| Formula | Symmetry | Functional | Interband transition threshold [eV] | Solar absorptivity of the opaque material [%] | Luminous transmittance of a 10 nm thick film [%] | Spectral width of the indefinite-permittivity range [eV] | Average imaginary part of the interband relative permittivity (800–2500 nm) |
|---|---|---|---|---|---|---|---|
| LaScNiP$_{2}$ | P6$_{3}$mc | r2SCAN meta-GGA | 0.49 | 54 | 31 | 0.00 | 13 |
| Ra$_{3}$Mg$_{2}$Sb$_{4}$ | C2/m | r²SCAN+rVV10 | 1.05 | 67 | 44 | 0.00 | 1.1 |
| Cs$_{3}$Hg$_{2}$CdBr$_{9}$ | P$\bar{3}$m1 | r²SCAN+rVV10 | 1.00 | 85 | 85 | 0.00 | 0.80 |